| formula | space group | functional | result |
|---|---|---|---|
| HgCu5 | P4/mmm | BEEF-vdW | volume of the conventional unit cell (6 atoms) 84.75 Å³; volume per atom 14.12 Å³ |
| Mg2AgInS4 | Cm | PET-MAD-S 1.6 (machine-learned potential) | unit cell volume (Z = 2) 377.2 Å³ |
| LaHO₂ | P2₁/m | r2SCAN+D3(BJ) | unit cell volume (Z = 2) 106.4 Å³ |
| Sn₄S₇Te | R3m | LDA | unit cell volume (hexagonal axes) 853.2 Å³; number of formula units Z 3; volume per atom 23.70 Å³ |
| YVOSe₂ | C2/m | HSE06 | volume of the unit cell (Z = 4) 358.6 Å³ |
| ZnVO₃ | P1̄ | PET-OMat-S (machine-learned potential) | unit-cell volume (10 atoms) 144.7 Å³ |
| PtCu₂Al₄ | Cmmm | PET-OMAD-S (machine-learned potential) | conventional cell volume (14 atoms) 203.1 Å³ |
| Ba₂Mn₃Ge | Pmc2₁ | PBE | unit cell volume 334.1 Å³; number of formula units Z 2; volume per atom 27.84 Å³ |
| KGaS₂ | I4̄2d | PBE | cell volume (Z = 4) 420.6 Å³ |
| C₃₆H₃₀O₆ | P1̄ | HSE06+D3 | unit cell volume (Z = 1) 683.6 Å³ |
| Mn₂CO₄ | Fddd | PBE+U | cell volume V (56 atoms) 567.3 Å³ |
| paraguanajuatite (Bi₂Se₃) | - | PET-OMAD-S+D3(BJ) (machine-learned potential) | cell volume (hexagonal axes) 398.5 Å³; number of atoms in the cell 15 |
| LiSc₃Zn₈ | Pmmm | r2SCAN+rVV10 | unit cell volume (Z = 1) 198.2 Å³ |
| BaIrSn | P4/nmm | r2SCAN+rVV10 | volume of the conventional unit cell (Z = 2) 167.6 Å³ |
| Ba₂MgTeO₆ | R3̄m | r²SCAN | unit cell volume (hexagonal axes, Z = 6) 841.2 Å³ |
| SrCa2N2 | C2/m | r²SCAN | conventional cell volume 403.0 Å³; number of atoms in the cell 20 |